DFT results

## Sc5PS4 (Immm)
r2SCAN+rVV10 results
volume of the conventional unit cell: 354.8 Å³
number of atoms in the cell: 20

## VCr3Ir12 (P4/mmm)
r2SCAN results
volume of the conventional unit cell: 221.0 Å³
number of formula units Z: 1

## tetragonal NNbZr (P4/nmm, No. 129)
r2SCAN+rVV10 results
conventional cell volume: 86.13 Å³
number of atoms in the cell: 6

## monoclinic Hf2NiSbTi4 (Pm, No. 6)
PBEsol results
conventional cell volume: 136.7 Å³
number of formula units Z: 1

## Pb3SnTe4 (Cmmm)
PBEsol results
conventional cell volume (Z = 2): 526.0 Å³

## PtAg2Au3 (P4mm)
LDA results
conventional cell volume: 96.60 Å³
number of formula units Z: 1

## Ca4SbBr5 (Cmmm)
r2SCAN+rVV10 results
cell volume (Z = 2): 646.8 Å³

## tetragonal As4Cd2SiSn (I-4, No. 82)
PBEsol results
volume of the unit cell: 411.5 Å³
number of atoms in the cell: 16

## monoclinic Fe4Ni2Pt3 (C2/m, No. 12)
PBEsol results
cell volume: 225.6 Å³
number of formula units Z: 2

## tetragonal Hf2O8SiSn (I-4m2, No. 119)
PBE results
unit cell volume (24 atoms): 292.1 Å³

## hexagonal Cu5MnO13Rh6 (P-6m2, No. 187)
r2SCAN+U results
volume of the conventional unit cell: 290.5 Å³
number of formula units Z: 1
volume per atom: 11.62 Å³

## rhombohedral InO4ScZn (R3m, No. 160)
MACE-MPA-0 (machine-learned potential) results
unit cell volume (hexagonal axes): 275.0 Å³
number of atoms in the cell: 21

## orthorhombic Ag2S4SnZn (I222, No. 23)
PBEsol results
cell volume V: 343.3 Å³
number of formula units Z: 2
volume per atom: 21.46 Å³

## monoclinic Ag2CoCuO4 (P2/m, No. 10)
r2SCAN+U results
cell volume (8 atoms): 90.16 Å³

## cubic Laves phase Ir2Y
PBE results
conventional cell volume: 435.6 Å³
number of atoms in the cell: 24

## cubic InMgPt (F-43m, No. 216)
r2SCAN results
cell volume: 252.4 Å³
number of atoms in the cell: 12

## rhombohedral NaO3Pa (R3c, No. 161)
r2SCAN results
cell volume V (hexagonal axes): 441.9 Å³
number of formula units Z: 6

## rhombohedral Mg4SeTe4Zn (R3m, No. 160)
PBEsol results
unit cell volume (hexagonal axes): 922.5 Å³
number of formula units Z: 3

## orthorhombic BeHg3S3Te (Amm2, No. 38)
r2SCAN results
unit-cell volume: 400.2 Å³
number of atoms in the cell: 16
volume per atom: 25.01 Å³

## Ga6N5P (Cm)
PBE results
unit-cell volume (24 atoms): 314.1 Å³

## PrCu2Sn2 (P4/nmm)
r2SCAN results
unit cell volume (10 atoms): 210.7 Å³

## KNaPdC2 (P-3m1)
r2SCAN+rVV10 results
volume of the unit cell: 209.3 Å³
number of atoms in the cell: 10

## orthorhombic HgI3Li (Cmc2_1, No. 36)
HSE06+D3 results
conventional cell volume (Z = 4): 653.4 Å³

## monoclinic AgCrO4V (P2_1/m, No. 11)
r2SCAN+U results
volume of the conventional unit cell (Z = 10): 777.7 Å³